compound & symmetry & method & remark & result \\
\hline
As5P3 & P3m1, no. 156 & HSE06+D3(BJ) & - & unit cell volume (Z = 1) 167.1 Å³ \\
Zn2Cd4SeTe5 & P3m1, no. 156 & r2SCAN & - & unit cell volume 382.4 Å³; number of formula units Z 1; volume per atom 31.86 Å³ \\
Sr2HfSnO6 & I4/m, no. 87 & PBE & - & unit cell volume 279.5 Å³; number of formula units Z 2 \\
K2MnI5Br & I4mm, no. 107 & LDA & - & unit cell volume (18 atoms) 608.5 Å³ \\
Tl2Zn3S4 & Ibam, no. 72 & r2SCAN & - & unit cell volume (36 atoms) 827.6 Å³ \\
Cu3Zr8N8S6 & R-3m & r2SCAN & - & unit cell volume (hexagonal axes) 2211 Å³; number of atoms in the cell 150; volume per atom 14.74 Å³ \\
Fe6Ni5Zn & Cmmm, no. 65 & r2SCAN & - & unit cell volume (Z = 2) 273.4 Å³; volume per atom 11.39 Å³ \\
NiAs-type CrSb & P63/mmc & r²SCAN+rVV10 & - & unit cell volume (Z = 2) 82.24 Å³ \\
CuZn2GaSe4 & I-4, no. 82 & r2SCAN & - & unit cell volume (16 atoms) 356.0 Å³; volume per atom 22.25 Å³ \\
In5GaSbBi5 & Pmm2, no. 25 & PBE+D3(BJ) & - & unit cell volume (Z = 1) 341.9 Å³; volume per atom 28.49 Å³ \\
SeI & Aea2, no. 41 & PET-OMAD-S+D3(BJ) (machine-learned potential) & doubtful: it relaxed to a cell whose proportions differ from the given one's by over 8% & unit cell volume (16 atoms) 460.7 Å³; volume per atom 28.79 Å³ \\
MoNiPt6 & C2/m & r2SCAN & - & unit cell volume 236.3 Å³; number of atoms in the cell 16 \\
Nb6W & C2/m, no. 12 & GFN1-xTB (tight binding) & - & unit cell volume (Z = 2) 258.3 Å³; volume per atom 18.45 Å³ \\
Sc5AlN6 & P31m, no. 157 & PET-OMat-S (machine-learned potential) & - & unit cell volume 156.7 Å³; number of formula units Z 1 \\
CeCo2AsN & Cmcm & r2SCAN & - & unit cell volume (Z = 4) 274.6 Å³ \\
V4Pd & Fmmm, no. 69 & HSE03 & - & unit cell volume 268.5 Å³; number of formula units Z 4 \\